Computed values

- Cr4 Cu3 Lu1 O12 [Im-3, No. 204]: DFT-PBEsol volume of the unit cell 370.9 Å³, number of formula units Z 2
- Cd2 S1 Se3 Sn2 [R3m, No. 160]: DFT-HSE06 volume of the unit cell (hexagonal axes) 585.5 Å³, number of formula units Z 3, volume per atom 24.39 Å³
- Al1 Ga1 K2 Se4 [P1, No. 1]: DFT-HSE06 cell volume 745.8 Å³, number of formula units Z 3
- SiSe2 [I4/mcm]: HSE06+D3(BJ) conventional cell volume (12 atoms) 334.9 Å³, volume per atom 27.91 Å³
- Be4FePb [F-43m]: PET-OMat-S (machine-learned potential) unit cell volume (24 atoms) 257.7 Å³, volume per atom 10.74 Å³
- Bi3 S18 Sb1 Si6 [P3, No. 143]: DFT-HSE06 cell volume V (28 atoms) 759.5 Å³
- Ni3O2(BO3) [Pbam]: r2SCAN+U cell volume V (36 atoms) 327.6 Å³
- Bi2 Ga1 In1 [R3m, No. 160]: MACE-MPA-0 (machine-learned potential) unit cell volume (hexagonal axes) 429.5 Å³, number of formula units Z 3, volume per atom 35.79 Å³
- NaCl-type lanthanum monoselenide: PET-MAD-S 1.6 (machine-learned potential) cell volume V (Z = 4) 227.1 Å³
- B1 Hf2 Na1 O6 [P2<sub>1</sub>/c, No. 14]: DFT-r2SCAN unit cell volume 925.6 Å³, number of formula units Z 8
- Al2 Ni1 [P-3m1, No. 164]: DFT-r2SCAN volume of the unit cell (Z = 1) 40.28 Å³
- half-Heusler HfNiSi: DFT-PBEsol volume of the conventional unit cell (12 atoms) 187.2 Å³, volume per atom 15.60 Å³